4H-SiC (P63mc), N on C's site next to P on Si's site by HSE06 => association energy (p-type limit, E_F = E_v, positive means attraction) -1.11 eV, association energy (E_F = E_v + E_g/2, positive means attraction) -1.11 eV, association energy (n-type limit, E_F = E_c, positive means attraction) 1.12 eV, association energy (neutral pair from neutral constituents, positive means attraction) 1.12 eV
Hf-Ni-Bi compound Hf3Ni4Bi4 (I-42m, #121) by r²SCAN => average Hf Bader charge 1.56 e, average Ni Bader charge -0.79 e, average Bi Bader charge -0.39 e
Pa-3 FeS2(100) on Fm-3m BaTe(100) by r2SCAN+rVV10 with HSE06 band edges => valence-band edge of FeS2 above that of BaTe -1.16 eV, conduction-band edge of FeS2 above that of BaTe -0.963 eV
silver gold telluride (Ag2AuTe3) (Immm, #71) by r²SCAN => unscreened Drude plasma energy 6.02 eV, lowest bare plasma energy over all polarisations 5.17 eV, lowest plasmon excitation energy 2.19 eV, energy width of the transparent range above the plasmon 0.00 eV, −Re(ε)/Im(ε) at a wavelength of 633 nm 2.0, solar absorptance at zero transmittance 30 %
AgReO4 (I41/a), at 300 K by r²SCAN => 100 × F_cubic/F_harmonic at classical thermal displacements 15, four-phonon percentage of the total scattering rate of heat-carrying phonons 23, coherence contribution to lattice thermal conductivity in percent 31
BaTi3B4O12 (C2, #5) by r2SCAN+U => energy separation to the next valence band of the same spin 0.00 eV
O0.4545Si0.3636N0.1818 glass, W(Si), mean of the individual site values by HSE06 (remark: this method failed its lab check in oxides; a learned potential made the glass; HSE06 spreads holes too much in silica) => (2+/+) thermodynamic transition level above the valence band edge 0.52 eV, (2+/+) thermodynamic transition level below the conduction band edge 4.94 eV, (+/0) thermodynamic transition level above the valence band edge 2.29 eV, (+/0) thermodynamic transition level below the conduction band edge 3.16 eV, (0/-) thermodynamic transition level above the valence band edge 3.68 eV, (0/-) thermodynamic transition level below the conduction band edge 1.77 eV
ordered Cd0.5Zn0.5Sb2 (P212121, #19) by r2SCAN+rVV10 => net spin moment 0.00 μB/atom
VTaSi2As2 (P4mm, #99) by r²SCAN => elastic tensor component C11 310 GPa, elastic tensor component C12 92.8 GPa, elastic tensor component C13 79.0 GPa, elastic tensor component C33 338 GPa, elastic tensor component C44 95.3 GPa, elastic tensor component C66 151 GPa
zirconium tin sulfide (Zr2Sn3S10) (P-3m1, #164) by MACE-MPA-0+D3(BJ) (machine-learned potential) => G_H 27.85 GPa, VRH-averaged elastic modulus E 70.09 GPa, elastic stiffness constant C11 149.8 GPa, elastic stiffness constant C12 44.94 GPa, elastic stiffness constant C13 15.20 GPa, elastic stiffness constant C33 52.49 GPa
α-MoNiO4, biaxial ε_∥ = +1.6%, (001) plane by PBEsol+DMFT => largest persistent d-electron local moment in the paramagnet 1.851 Bohr magnetons, highest instantaneous on-site magnetic moment of the d electrons 1.899 Bohr magnetons
ordered Nb0.5Ta0.5SiC2 (P3m1, #156), -2.4% uniaxial strain parallel to [11-20] by r2SCAN+SOC => calculated band-gap energy 0.00 eV